Simulation summary

AMSET without the carriers' screening of phonons (r²SCAN's bands fitted to HSE06's, with spin-orbit coupling) predicts that tetragonal ZnSiSb2 [I-42d] (temperature: 600, bands: hse06, carriers: holes, doping: 19) has a 1/τ_POP (holes, pure crystal, 600 K) of 8.0 per ps and an AMSET thermopower at 600 K for 10¹⁹ cm⁻³ hole doping of 309 μV K⁻¹. AMSET without the carriers' screening of phonons (r²SCAN's bands fitted to HSE06's, with spin-orbit coupling) gives monoclinic Se5S [C2] (temperature: 600, bands: hse06, carriers: holes, doping: 19) a 1/τ_POP (holes, pure crystal, 600 K) of 40.3 per ps and an AMSET thermopower at 600 K for 10¹⁹ cm⁻³ hole doping of 487 μV K⁻¹.